DFT results

## orthorhombic CoPd (space group Cmmm, orthorhombic)
r2SCAN results
plasma frequency: 5.69 eV
rms band velocity at the Fermi level: 4.19 ×10⁵ m/s
product of resistivity and mean free path: 9.88 ×10⁻¹⁶ Ω m²
minimum plasma frequency: 5.34 eV
ħω_p (max): 6.23 eV
ρλ along the most favorable axis: 8.83 ×10⁻¹⁶ Ω m²

## trigonal CaBrCl (space group P3m1, trigonal)
r2SCAN+rVV10 results
electric field gradient V_zz at Ca: 1.12 ×10²¹ V/m²
EFG asymmetry parameter η at the Ca site: 0.00
Ca NQCC (absolute value): 1.11 MHz
max. NQR freq. (Ca): 0.238 MHz
electric field gradient V_zz at Br: -1.02 ×10²¹ V/m²
EFG asymmetry parameter η at the Br site: 0.00

## cubic LaHg₂Cd (space group Fm3̄m, cubic)
r2SCAN results
La 5d orbital occupancy per atom: 3.0
occupied La 5d band center relative to the Fermi level: -2.38 eV
La 4f orbital occupancy per atom: 0.2
occupied La 4f band center relative to the Fermi level: -1.60 eV
Hg 5d orbital occupancy per atom: 9.9
occupied Hg 5d band center relative to the Fermi level: -7.76 eV

## tetragonal Ca₂Ir₄CuGe₃ (space group P4̄m2, tetragonal)
r2SCAN results
Ir 5d orbital occupancy per atom: 8.3
occupied Ir 5d band center relative to the Fermi level: -2.83 eV
Cu 3d orbital occupancy per atom: 9.7
occupied Cu 3d band center relative to the Fermi level: -2.85 eV
Ge 4s orbital occupancy per atom: 1.5
occupied Ge 4s band center relative to the Fermi level: -9.60 eV